r²SCAN run on In3RuMgLa (Pmma, orthorhombic) finished: cell volume V = 274.6 Å³, number of atoms in the cell = 12
r2SCAN+U run on CrTl3O4 (Fmm2, orthorhombic) finished: unit cell volume = 601.0 Å³, number of formula units Z = 4
WC run on Cs2TiCl6 (Fm-3m) finished: volume of the conventional unit cell (36 atoms) = 1063 Å³
PBEsol run on Al4PtNi3 (Pmmm, orthorhombic) finished: unit cell volume = 99.60 Å³, number of formula units Z = 1
r²SCAN run on CaCu2Ge2 (I4/mmm) finished: cell volume V (10 atoms) = 172.2 Å³
r2SCAN+rVV10 run on Ru2P2Se (Pbcn, orthorhombic) finished: unit cell volume = 315.0 Å³, number of atoms in the cell = 20
r²SCAN run on TaCs2F4 (Fmmm, orthorhombic) finished: unit cell volume (Z = 4) = 557.7 Å³, volume per atom = 19.92 Å³
rigid-ion Morse (force field) run on cubic barium zirconate finished: cell volume V = 73.89 Å³, number of atoms in the cell = 5, volume per atom = 14.78 Å³
r²SCAN run on Mn3TaZr3 (P6mm, hexagonal) finished: conventional cell volume (7 atoms) = 127.4 Å³
PET-MAD-S 1.6 (machine-learned potential) run on ZrY4N5 (I4/m, tetragonal) finished: unit cell volume = 283.2 Å³, number of atoms in the cell = 20, volume per atom = 14.16 Å³
r2SCAN+rVV10 run on InTl2Cl3 (Cmcm, orthorhombic) finished: volume of the unit cell (Z = 4) = 728.4 Å³, volume per atom = 30.35 Å³
optB88-vdW run on Cu2ZnO3 (Pmmn, orthorhombic) finished: conventional cell volume (Z = 2) = 124.9 Å³, volume per atom = 10.41 Å³